At the r²SCAN level, monoclinic Al9La2Pt3 (No. 15) shows an elastic shear modulus of 74.1 GPa, a modulus of elasticity of 184 GPa, a Poisson coefficient of 0.24, a mass per unit volume of 7.39 g/cm³, a bulk modulus under hydrostatic loading of 116 GPa and a universal anisotropic index of 0.14.

At the r²SCAN level, monoclinic F6HfSr (No. 14) shows an RMS atomic displacement (F, a axis, 298 K) of 0.162 angstrom, a u_rms(F) along b at 298 K of 0.165 angstrom and a square root of the c-axis mean-square displacement (MSD) of F at 298 K of 0.130 angstrom.

According to r²SCAN, neutral V_Ba in orthorhombic Ba3Nb16O23 (No. 65) (2a site (0, 0, 0), Ba-rich conditions) has an E_f of 4.36 eV.

At the r²SCAN+rVV10 level, tetragonal I4K3Tl (No. 139) shows a me* of 0.42 m_e.

According to r²SCAN+rVV10, amorphous C91H9 at 2.639 g/cm³ (remark: a learned potential made the glass) has a vibrational specific heat (harmonic, T = 500 K) of 1.29 J/(g K) and a vibrational specific heat (harmonic, T = 600 K) of 1.48 J/(g K).

According to r²SCAN+U, CePaV2O8 (C2) has a distance to the convex hull of 69 meV/atom and a mass per unit volume of 7.01 g/cm³.

At the r²SCAN level, orthorhombic Pd4Zn4Zr3 (No. 71) shows an ε″ (interband, 3 eV) of 12 and an ε″ (interband, 5 eV) of 9.2.

According to r²SCAN+U shifted to the HSE06 gap, monoclinic CaMn4O13Sr6 (No. 4) has a n(589 nm) at 36° from c of 2.02, a refractive index along the b axis at 589 nm of 2.04 and a 589 nm refractive index along an indicatrix axis inclined at 32° to a of 2.13.